Calculated properties

At the r2SCAN+rVV10 level, Hg8Cd7MoTe8S8 [P1] shows a total spin moment of 3.00 μB/formula unit.
At the optPBE-vdW level, La2Co3Ir3Rh4 [Imm2] (remark: another spin order may be lower) shows a total spin moment of 3.99 μB/formula unit.
According to r2SCAN meta-GGA, Na₂Pt₂B [Pbam] has a total spin moment of 0.00 μB/formula unit.
According to GGA-PBE, CaHf₂O₅ [Cmcm] has a total spin moment of 0.00 μB/formula unit.